r2SCAN predicts that Ca2Ir2Ga in C2/c has a Ga quadrupolar coupling constant C_Q (absolute value) of 40.8 MHz and a highest zero-field quadrupole resonance frequency of the Ga nuclei of 21.8 MHz.

r2SCAN predicts that NbVCAs in P63mc has a V quadrupolar coupling constant C_Q (absolute value) of 0.966 MHz, a highest zero-field quadrupole resonance frequency of the V nuclei of 0.207 MHz, a V_zz at the C nucleus of 0.36 ×10²¹ V/m², a C-site field-gradient asymmetry parameter of 0.00, a V_zz at the As nucleus of -6.68 ×10²¹ V/m² and an As-site field-gradient asymmetry parameter of 0.00.